## ZrO2(111) (Fm-3m) with a HfS2(0001) (P-3m1) overlayer, coincidence cell 2
r2SCAN+rVV10 results
separation work: 0.305 J/m²
shortest interfacial contact distance: 2.92 Å
interface dipole: 0.0225 eV

## polar orthorhombic hafnia-type ZrO2(100)–Ru(0001) interface
r2SCAN+rVV10 results
remark: this method failed a lab check: a work of adhesion's change between two substrates
ideal work of separation (W_sep): 1.82 J/m²
interfacial work of adhesion (bounded above by 2γ of the metal): 1.82 J/m²
contact angle θ: 116 °

## Ag(111) (Fm-3m) with a MoP2(021) (Cmc2_1) overlayer
r2SCAN+rVV10 results
separation work: 1.86 J/m²
shortest interfacial contact distance: 2.35 Å
ΔΦ (film relative to the substrate): 0.24 eV

## WS2(0001) (P6_3/mmc) with a NiAl(110) (Pm-3m) overlayer
r2SCAN+rVV10 results
remark: this method failed a lab check: work of separation
separation work: 0.27 J/m²

## Fm-3m Al(100) on Pnma SrRuO3(010)
r2SCAN+rVV10 results
separation work: 3.99 J/m²
shortest interfacial contact distance: 1.78 Å
ΔΦ (film relative to the substrate): -0.475 eV

## InN(11-20) (P6_3mc) with a VFeSb(110) (F-43m) overlayer
r2SCAN+rVV10 results
separation work: 2.36 J/m²
shortest interfacial contact distance: 1.78 Å
interface dipole: -0.331 eV

## Cu3Au(111) on N-ended Ta2N(11−21) (ε-Fe2N structure)
r2SCAN+rVV10 results
ideal work of separation (W_sep): 2.03 J/m²
interfacial work of adhesion (bounded above by 2γ of the metal): 2.03 J/m²
contact angle θ: 75.7 °
interface spacing: 1.50 Å

## LiPb(01-12) (R-3m) with a Mo3Ga(110) (Pm-3n) overlayer
r2SCAN+rVV10 results
separation work: 2.55 J/m²
shortest interfacial contact distance: 2.75 Å
ΔΦ (film relative to the substrate): 0.155 eV

## Fm-3m CsH(100) on Pm-3m BaSnO3(110), fit 2
r2SCAN+rVV10 results
separation work: 0.841 J/m²
shortest interfacial contact distance: 1.83 Å
interface dipole: -1.72 eV

## Im-3m W(110) on Pm-3m NiAl(110)
r2SCAN+rVV10 results
separation work: 4.62 J/m²
shortest interfacial contact distance: 2.57 Å
ΔΦ (film relative to the substrate): -0.153 eV

## Pm-3n W(110) on P-4m2 CdZnTe2(112) [zincblende (110)]
r2SCAN+rVV10 results
remark: this method failed a lab check: work of separation
separation work: 2.18 J/m²

## InTe(100) (Fm-3m) with a Na(100) (Im-3m) overlayer
r2SCAN+rVV10 results
separation work: 0.777 J/m²
shortest interfacial contact distance: 2.94 Å
ΔΦ (film relative to the substrate): -1.77 eV

## MgO(100) (Fm-3m) with a RbMnF3(100) (Pm-3m) overlayer
r2SCAN+rVV10 results
separation work: 1.55 J/m²
shortest interfacial contact distance: 2.11 Å
interface dipole: -0.0354 eV

## TiO2(101) (P4_2/mnm) with a Li3NbO4(110) (I-43m) overlayer
r2SCAN+rVV10 results
separation work: 1.14 J/m²
shortest interfacial contact distance: 1.77 Å
interface dipole: -0.902 eV

## AlP(111)A (F-43m) with a Hf2S(10-10) (P6_3/mmc) overlayer
r2SCAN+rVV10 results
remark: this method failed a lab check: work of separation
separation work: 2.07 J/m²

## CdSe(100) (F-43m) with a Cu2ZnSiTe4(001) (I-42m) overlayer
r2SCAN+rVV10 results
separation work: 0.919 J/m²
shortest interfacial contact distance: 2.40 Å
interface dipole: -0.529 eV

## P-3m1 HfTe2(0001) on P63mc CdBr2(0001) [4H polytype]
r2SCAN+rVV10 results
remark: this method failed a lab check: work of separation
separation work: 0.250 J/m²

## Ar(111) (Fm-3m) with a Zn(0001) (P6_3/mmc) overlayer
r2SCAN+rVV10 results
remark: this method failed a lab check: work of separation
separation work: 0.154 J/m²

## ZnSiN2(100) (Pna2_1) with a RbO(011) (Immm) overlayer
r2SCAN+rVV10 results
separation work: 0.472 J/m²
shortest interfacial contact distance: 1.90 Å
interface dipole: -2.27 eV

## TiN(100) (Fm-3m) with a LuMg(100) (Pm-3m) overlayer
r2SCAN+rVV10 results
separation work: 2.06 J/m²
shortest interfacial contact distance: 2.24 Å
ΔΦ (film relative to the substrate): 0.406 eV

## SnS(100) (Pnma) with a K3As(10-10) (P6_3/mmc) overlayer
r2SCAN+rVV10 results
separation work: 0.55 J/m²
shortest interfacial contact distance: 2.58 Å
interface dipole: -2.08 eV

## CdSiAs2(110) (I-42d) with a ZnSnP2(110) (I-42d) overlayer
r2SCAN+rVV10 results
separation work: 1.72 J/m²
shortest interfacial contact distance: 2.27 Å
interface dipole: 0.11 eV

## Ca3Ti2O7(100) (Cmc2_1) with a GaN(11-20) (P6_3mc) overlayer
r2SCAN+rVV10 results
separation work: 2.39 J/m²
shortest interfacial contact distance: 2.00 Å
interface dipole: 3.47 eV

## P42/mnm TaO2(101) on Pnma SnSe(100), fit 2
r2SCAN+rVV10 results
remark: this method failed a lab check: work of separation
separation work: 0.575 J/m²